PBE+D3(BJ) predicts that a Sb-on-Ti substitution in TiSn2S6 in P-3m1 (1/4 substitution) (remark: doubtful: the moment doesn't fit the electron count, so bands are partly filled on this k-mesh) has a cell spin magnetic moment of 0.556 Bohr magnetons and a maximum atom-resolved spin moment of 0.054 Bohr magnetons.

r²SCAN predicts that a Fe-on-Ga substitution in zinc-blende GaAs in F-43m (1/16 substitution) has a cell spin magnetic moment of 4.997 Bohr magnetons and a maximum atom-resolved spin moment of 3.579 Bohr magnetons.

PBEsol gives a Si-on-N substitution (next to 4 Sc and 2 Y) in Y2Sc3N5 in Immm (1/15 substitution) (remark: doubtful: the moment doesn't fit the electron count, so bands are partly filled on this k-mesh) a cell spin magnetic moment of 0.671 Bohr magnetons and a maximum atom-resolved spin moment of 0.145 Bohr magnetons.

PBEsol predicts that a N-on-C substitution (site 3 of 6) in TiSiC2 in P3m1 (16.7% N doping) (remark: doubtful) has a cell spin magnetic moment of 0.205 Bohr magnetons and a maximum atom-resolved spin moment of 0.102 Bohr magnetons.

PBE predicts that a neutral K vacancy in KH3F4 in R-3c (32-atom cell) has a cell spin magnetic moment of 1 Bohr magnetons and a maximum atom-resolved spin moment of 0.084 Bohr magnetons.

r²SCAN predicts that a neutral H interstitial in layered hexagonal AlN in P63/mmc (48-atom cell) has a cell spin magnetic moment of 1 Bohr magnetons and a maximum atom-resolved spin moment of 0.251 Bohr magnetons.

r²SCAN gives a N-on-O substitution in Mg2ZrO4 in I-42d (12.5% N doping) a cell spin magnetic moment of 1 Bohr magnetons and a maximum atom-resolved spin moment of 0.638 Bohr magnetons.

LDA gives an Al-on-Fe substitution in ScBi2FeO6 in R3 (1/4 substitution) (remark: not the ground state) a cell spin magnetic moment of 15 Bohr magnetons and a maximum atom-resolved spin moment of 4.080 Bohr magnetons.